Simulation summary

Task: estimate the PBEsol+DMFT result for Co$_{2}$Ir$_{3}$NiAl$_{6}$ in #6.
Answer: Sommerfeld coefficient γ 20.71 mJ/(mol K²)

Q: What does r2SCAN meta-GGA give for diaspore (AlO(OH)) in Pnma?
A: The vibrational entropy S$_{vib}$ at T = 50 K is 0.4 J/(mol K), the vibrational entropy S$_{vib}$ at T = 100 K is 3.2 J/(mol K), the vibrational entropy S$_{vib}$ at T = 200 K is 17.6 J/(mol K), the vibrational entropy S$_{vib}$ at T = 298 K is 34.8 J/(mol K), the vibrational entropy S$_{vib}$ at T = 600 K is 80.4 J/(mol K) and the vibrational entropy S$_{vib}$ at T = 1000 K is 122.4 J/(mol K).
Experimentally, AlO(OH) (Pnma) has a standard entropy of 70.67 J/(mol K) for Al2O3(H2O) (diaspore, 298 K).

Q: What does PBEsol+DMFT give for NbMoTe4 in P-3m1 (-1% biaxial strain in the (0001) plane)?
A: The Sommerfeld coefficient γ is 10.302 mJ/(mol K²).

Task: estimate the PET-MAD, anharmonic (SCPH), at 300 K, on a structure that the potential relaxed and DFT didn't result for KBa$_{2}$SrTi$_{2}$Ta$_{2}$O$_{12}$ in #115 (temperature: 300).
Answer: mean atomic volume at 300 K by SCPH with a machine-learned force field (MLFF) 12.97 Å³/atom and SCPH vibrational entropy S$_{vib}$ at 300 K (MLIP) 432 J/(mol K)

Q: What does r2SCAN meta-GGA give for Sc$_{4}$Co$_{7}$Ge$_{6}$ in #229?
A: The energy above the ground-state hull is 0.0 meV atom⁻¹, the atomisation energy per atom is 4.80 eV/atom, the density of states at the Fermi energy is 0.30 per eV per atom, the bare Sommerfeld coefficient is 12.1 mJ/(mol K²) and the volumetric mass density is 7.18 g/cm3.

Task: estimate the r2SCAN meta-GGA result for La2Ir3PtAl4 in P-4m2.
Answer: energy above the ground-state hull 33 meV atom⁻¹, atomisation energy per atom 5.94 eV/atom, density of states at the Fermi energy 0.53 per eV per atom, bare Sommerfeld coefficient 12.6 mJ/(mol K²), volumetric mass density 10.14 g/cm3 and ΔE$_{f}$ with SOC -0.995 eV/atom

Task: estimate the PET-OMAD-S (machine-learned potential) result for ZrOSe in P4/nmm.
Answer: lowest ω$_{opt}$(Γ) (< 0 if imaginary) 144.9 1/cm, coefficient of linear expansion at 300 K averaged over the three principal axes 8.327 10⁻⁶/K, CTE perpendicular to c at 300 K 6.771 10⁻⁶/K, c-axis coefficient of thermal expansion (CTE) at 300 K 11.44 10⁻⁶/K, mode-averaged Grüneisen parameter at T = 300 K 1.579 and C$_{p}$ at 300 K 64.83 J/(mol K)

Task: estimate the r2SCAN meta-GGA result for Ca$_{2}$Ni$_{3}$Ge$_{5}$ in #72.
Answer: energy above the ground-state hull 0.0 meV atom⁻¹, atomisation energy per atom 4.26 eV/atom, density of states at the Fermi energy 0.34 per eV per atom, bare Sommerfeld coefficient 8.1 mJ/(mol K²) and volumetric mass density 6.17 g/cm3

Q: What does r2SCAN meta-GGA give for Ni$_{4}$Cu in #87?
A: The energy above the ground-state hull is 35 meV atom⁻¹, the atomisation energy per atom is 4.47 eV/atom, the density of states at the Fermi energy is 0.94 per eV per atom, the bare Sommerfeld coefficient is 11.10 mJ/(mol K²) and the volumetric mass density is 9.28 g/cm3.

Task: estimate the r2SCAN meta-GGA result for RbNH2SO3 in Pbca.
Answer: vibrational entropy S$_{vib}$ at T = 50 K 24.0 J/(mol K), vibrational entropy S$_{vib}$ at T = 100 K 60.8 J/(mol K), vibrational entropy S$_{vib}$ at T = 200 K 114.4 J/(mol K), vibrational entropy S$_{vib}$ at T = 298 K 155.2 J/(mol K), vibrational entropy S$_{vib}$ at T = 600 K 248.0 J/(mol K) and vibrational entropy S$_{vib}$ at T = 1000 K 330.4 J/(mol K)

Task: estimate the PET-MAD, harmonic, on a structure that the potential relaxed and DFT didn't result for MgSi$_{5}$ in #157.
Answer: upper-to-lower edge frequency ratio of the lowest phonon band gap (machine-learning potential, 1 if no gap) 1, E$_{ZP}$ (ML potential) 55.8 meV atom⁻¹ and MLIP vibrational entropy S$_{vib}$ at 298 K 126.0 J/(mol K)

Task: estimate the r2SCAN meta-GGA result for Co-substituted CuAl (2 of 10 Cu sites).
Answer: relative formation volume -1.70 %, formation energy -0.280 eV/atom and ΔE vs. competing phases 0.020 eV/atom

Q: What does r2SCAN meta-GGA give for Ti5NbIr6 in Immm?
A: The energy above the ground-state hull is 0.0 meV atom⁻¹, the atomisation energy per atom is 6.97 eV/atom, the density of states at the Fermi energy is 0.49 per eV per atom, the bare Sommerfeld coefficient is 13.9 mJ/(mol K²), the volumetric mass density is 13.72 g/cm3 and the ΔE$_{f}$ with SOC is -0.917 eV/atom.

Q: What does PBEsol+DMFT give for Ni3In2Se2 in R-3m (at 16 GPa)?
A: The Sommerfeld coefficient γ is 9.744 mJ/(mol K²).

Task: estimate the r2SCAN meta-GGA result for SrIrGa3 in I4mm.
Answer: energy above the ground-state hull 44 meV atom⁻¹, atomisation energy per atom 4.05 eV/atom, density of states at the Fermi energy 0.47 per eV per atom, bare Sommerfeld coefficient 5.55 mJ/(mol K²), volumetric mass density 7.99 g/cm3 and ΔE$_{f}$ with SOC -0.553 eV/atom

Task: estimate the DFT (PBEsol) result for CaZrP$_{2}$ in #166.
Answer: lowest ω$_{opt}$(Γ) (< 0 if imaginary) 156.7 1/cm, coefficient of linear expansion at 300 K averaged over the three principal axes 9.995 10⁻⁶/K, CTE perpendicular to c at 300 K 9.788 10⁻⁶/K, c-axis coefficient of thermal expansion (CTE) at 300 K 10.41 10⁻⁶/K, mode-averaged Grüneisen parameter at T = 300 K 1.423 and C$_{p}$ at 300 K 91.68 J/(mol K)

Task: estimate the r2SCAN meta-GGA result for NbPd$_{15}$Zn$_{4}$ in #123.
Answer: energy above the ground-state hull 54 meV atom⁻¹, atomisation energy per atom 4.05 eV/atom, density of states at the Fermi energy 0.89 per eV per atom, bare Sommerfeld coefficient 41.8 mJ/(mol K²) and volumetric mass density 11.03 g/cm3

Task: estimate the r2SCAN meta-GGA result for NbCo$_{8}$ in #139.
Answer: energy above the ground-state hull 89 meV atom⁻¹, atomisation energy per atom 4.85 eV/atom, density of states at the Fermi energy 0.82 per eV per atom, bare Sommerfeld coefficient 17.46 mJ/(mol K²) and volumetric mass density 9.08 g/cm3

Task: estimate the r2SCAN+U result for Fr$_{2}$SrV$_{4}$O$_{12}$ in #123.
Answer: isochoric molar heat capacity at 50 K 114 J/(mol K), isochoric molar heat capacity at 100 K 205 J/(mol K), isochoric molar heat capacity at 200 K 306 J/(mol K), isochoric molar heat capacity at 298 K 359 J/(mol K), isochoric molar heat capacity at 600 K 431 J/(mol K) and isochoric molar heat capacity at 1000 K 456 J/(mol K)

Task: estimate the r2SCAN meta-GGA result for Li$_{2}$CuSn in #216.
Answer: energy above the ground-state hull 0.0 meV atom⁻¹, atomisation energy per atom 2.91 eV/atom, density of states at the Fermi energy 0.25 per eV per atom, bare Sommerfeld coefficient 2.36 mJ/(mol K²), volumetric mass density 5.32 g/cm3 and ΔE$_{f}$ with SOC -0.334 eV/atom

Q: What does r2SCAN+rVV10 give for La5Si5I3 in C2/m?
A: The energy above the ground-state hull is 0.0 meV atom⁻¹, the atomisation energy per atom is 4.98 eV/atom, the density of states at the Fermi energy is 0.34 per eV per atom, the bare Sommerfeld coefficient is 10.4 mJ/(mol K²), the volumetric mass density is 5.32 g/cm3 and the ΔE$_{f}$ with SOC is -1.159 eV/atom.

Task: estimate the PBEsol+DMFT result for Fe$_{5}$Si in #189 (fixed Ni$_{5}$Si cell).
Answer: Sommerfeld coefficient γ 59.016 mJ/(mol K²)

Q: What does r2SCAN meta-GGA give for PdPtSb in #62?
A: The energy above the ground-state hull is 82 meV atom⁻¹, the atomisation energy per atom is 4.44 eV/atom, the density of states at the Fermi energy is 0.47 per eV per atom, the bare Sommerfeld coefficient is 3.30 mJ/(mol K²), the volumetric mass density is 12.77 g/cm3 and the ΔE$_{f}$ with SOC is -0.297 eV/atom.

Task: estimate the r2SCAN meta-GGA result for TaCo$_{2}$Al in #123.
Answer: lowest ω$_{opt}$(Γ) (< 0 if imaginary) 144.0 1/cm, coefficient of linear expansion at 300 K averaged over the three principal axes 8.261 10⁻⁶/K, mode-averaged Grüneisen parameter at T = 300 K 1.791, C$_{p}$ at 300 K 92.72 J/(mol K) and absolute entropy at 298.15 K 110.20 J/(mol K)

Q: What does r2SCAN meta-GGA give for MgRhCu$_{2}$ in #216?
A: The energy above the ground-state hull is 90 meV atom⁻¹, the atomisation energy per atom is 3.88 eV/atom, the density of states at the Fermi energy is 0.23 per eV per atom, the bare Sommerfeld coefficient is 2.20 mJ/(mol K²) and the volumetric mass density is 7.97 g/cm3.

Task: estimate the r2SCAN, quasi-harmonic to first order, at constant pressure, with the electrons' part, if any result for Na$_{7}$Sr$_{8}$Mg$_{9}$ in #164.
Answer: heat capacity at constant pressure at 300 K (r2SCAN) 610 J/(mol K)

Task: estimate the r2SCAN meta-GGA result for La$_{5}$CO$_{4}$ in #71.
Answer: energy above the ground-state hull 25 meV atom⁻¹, atomisation energy per atom 6.38 eV/atom, density of states at the Fermi energy 0.34 per eV per atom, bare Sommerfeld coefficient 8.1 mJ/(mol K²) and volumetric mass density 7.16 g/cm3

Q: What does r2SCAN+rVV10 give for amorphous Ti71Bi29 oxide (remark: a learned potential made the glass)?
A: The phonon entropy at 300 K is 2.44 k_B per atom and the zero-point energy (ZPE) is 67.8 meV atom⁻¹.

Task: estimate the a learned potential, harmonic, at constant volume, on a structure that the potential relaxed and DFT didn't result for Nb$_{2}$O$_{3}$F$_{3}$ in #166.
Answer: MLIP harmonic C$_{V}$(298 K) 160.0 J/(mol K)

Task: estimate the r2SCAN meta-GGA result for BaNi$_{4}$As$_{2}$ in #166.
Answer: energy above the ground-state hull 58 meV atom⁻¹, atomisation energy per atom 4.26 eV/atom, density of states at the Fermi energy 0.55 per eV per atom, bare Sommerfeld coefficient 9.10 mJ/(mol K²) and volumetric mass density 7.54 g/cm3

Q: What does r2SCAN+rVV10 give for La$_{2}$PTe in #166?
A: The energy above the ground-state hull is 0.0 meV atom⁻¹, the atomisation energy per atom is 5.54 eV/atom, the density of states at the Fermi energy is 0.44 per eV per atom, the bare Sommerfeld coefficient is 4.16 mJ/(mol K²), the volumetric mass density is 5.94 g/cm3 and the ΔE$_{f}$ with SOC is -1.912 eV/atom.

Task: estimate the r2SCAN meta-GGA result for YPt$_{7}$Bi$_{2}$P$_{2}$ in #139.
Answer: energy above the ground-state hull 0.0 meV atom⁻¹, atomisation energy per atom 5.30 eV/atom, density of states at the Fermi energy 0.30 per eV per atom, bare Sommerfeld coefficient 8.4 mJ/(mol K²), volumetric mass density 13.68 g/cm3 and ΔE$_{f}$ with SOC -0.641 eV/atom